First-principles data

With HSE06, we obtain for orthorhombic MnAl$_2$O$_5$ in Cmcm, orthorhombic a total magnetic moment per atom of 0.0 μB per atom.
With r²SCAN, we obtain for monoclinic K$_2$Tc$_3$S$_6$ in C2/c, monoclinic a stiffness matrix element C$_{46}$ of 3.0 GPa.
Calculations on hexagonal beryllium(0001) on cubic strontium titanate (110) with r²SCAN+rVV10 yield a minimum interfacial distance of 1.62 Å and a dipole potential step across the interface of 1.51 eV.
With r²SCAN+rVV10, we obtain for tetragonal Cs$_2$SnBr$_2$Cl$_2$ in I4/mmm, tetragonal a volume of 39 Å3/atom.
Calculations on cubic Fe$_7$Ni in Im$\bar{3}$m, cubic with r²SCAN yield an average energy of a set of vacancies of 1.90 eV.
With r²SCAN, we obtain for the monoclinic Ta$_4$CN(40$\bar{1}$) surface in C2/m, monoclinic a surface energy per unit area of 3.0 J/m^2.
Calculations on InAs0.75P0.25/InAs0.875P0.125 on GaSb(110) with HSE06 with spin–orbit coupling yield a barrier height for electrons going from the first layer to the second layer of -0.026 eV, a barrier height for holes going from the first layer to the second layer of -0.042 eV, a calculated energy gap of the first layer of 0.391 eV and a calculated energy gap of the second layer of 0.323 eV.
With optPBE-vdW, we obtain for Hf2ZrNbS8 in P3m1 (at 8 GPa) a volume of 19 Å3/atom.
Calculations on Sr2Sb2O2Se3 in C2/m with r²SCAN shifted to the HSE06 gap yield a n$_∞$ of 3.20, an optical permittivity ε$_{opt}$ of 10.2, a n(589 nm) of 4.66, a birefringence in the long-wavelength limit of 1.356, a Δn(589 nm) of 3.526 and a direct optical absorption onset E$_{onset}$ at 1 μm⁻¹ of 1.28 eV.
Calculations on Mn3N in P6322 with r²SCAN yield a G of 77 GPa and a Young's modulus of 181 GPa.
With r²SCAN, we obtain for hexagonal RbSrBO$_3$ in P6$_3$/mmc, hexagonal an E above hull of 22 meV atom⁻¹, an energy of cohesion of 5.57 eV/atom and a crystal density of 4.10 g/cm3.
Calculations on monoclinic SrLaO$_4$ in Cm, monoclinic (+2.25% biaxial strain in the (100) plane, other dimensions held) with WC (remark: doubtful: the average over energy may be far from the value at the Fermi level itself, and can even change the other way) yield a N(E) within ~0.2 eV of E$_F$ of 1.119 states/eV per atom.
With r²SCAN, we obtain for tetragonal Fe$_4$MnCoPt$_4$Ni$_2$ in P4mm, tetragonal (1 + 1 superlattice) a total magnetic moment per atom of 1.8 μB per atom.
Calculations on fluorine replacing oxygen next to aluminum replacing hafnium (F$_{\mathrm{O}}$–Al$_{\mathrm{Hf}}$) in monoclinic HfO$_2$ with PBE0 (remark: the host may rearrange around Al_Hf–F_O(+2)) yield a (2+/+) CTL above the VBM of 0.62 eV.
With r²SCAN with spin–orbit coupling, we obtain for tetragonal Yb$_4$As$_2$O in I4/mmm, tetragonal (remark: The undoped crystal's own electrons and holes change the coefficient by 10 μV/K or more up to 10²¹ per cm³ at 300 K, up to 10²¹ at 600 K and up to 10²¹ at 900 K, and the second set's often at heavier doping and lower temperature too. Those values, of which some even have their sign reversed, hang on the overlap, and on giving electrons and holes the same relaxation time. r2SCAN can close a real gap; The holes are so heavy that they may hop rather than move in bands, which the calculation assumes) an intrinsic thermopower at 300 K of -104 μV/K, an intrinsic thermopower at 600 K of -115 μV/K and an intrinsic thermopower at 900 K of -103 μV/K.
With r²SCAN with HSE06's shift, we obtain for Si$_{74}$N$_{26}$ glass (at.%, 2.586 g/cm3) (remark: a learned potential made the glass; this method failed a lab check: refractive index) a n at 633 nm of 3.722.
Experimentally, LaAg (Pm-3m) has a = 3.814 Å (CsCl type, polycrystal, 298 K, X-ray diffraction). Calculations on CsCl-type LaAg with LAK yield an a-axis length of 3.927 Å.
Calculations on the 121Sb Mössbauer spectrum of Hg2SbBr in Pmma with r²SCAN+rVV10 yield a Sb isomer shift relative to InSb of 0.34 mm/s, a Sb quadrupole interaction eQV_zz of -3.52 mm/s, an EFG V$_{zz}$ (Sb) of 8.02 ×10²¹ V/m² and an EFG asymmetry parameter η at the Sb site of 0.66.
Calculations on monoclinic CuInMo$_2$O$_8$ in C2/c, monoclinic (at 600 K) with r²SCAN yield an a-axis lattice thermal conductivity of a single 100 nm grain of 1.6 W/m-K, a κ$_L$ ∥ b (within one 100 nm grain) of 1.1 W/m-K and a single-grain lattice thermal conductivity κ$_l$ (c axis, 100 nm grain) of 2.5 W/m-K.
With r²SCAN, we obtain for Ba2Ag6ZnGa in R-3m a maximum ρλ over the transport axes of 23.6 ×10⁻¹⁶ Ω m².
Calculations on VNi2Pt in I-4m2 with r²SCAN yield an absorption cross section per unit volume of a small sphere in water from 400 to 700 nm of 6.6 μm²/μm³ and an absorption cross section per unit volume of a small sphere in water from 700 to 1350 nm of 2.6 μm²/μm³.
Calculations on Mg3ZnO4 in P-6m2 with WC yield a calculated E$_{gap}$ of 2.3 eV.
With HSE06, we obtain for monoclinic Sr$_2$CeHfAs$_4$ in P2/m, monoclinic a calculated smallest direct band-gap energy E$_g$,dir of 0.39 eV, a calculated SOC-corrected band gap of 0.34 eV and a calculated minimum direct band gap with spin-orbit coupling of 0.34 eV.
Experiment gives PuRu2 (Fd-3m) a density of 14.06 g/cm³ (Cu2Mg type, from X-ray cell). With r²SCAN, we obtain for cubic PuRu$_2$ in Fd$\bar{3}$m, cubic a crystal density of 13.9 g/cm3.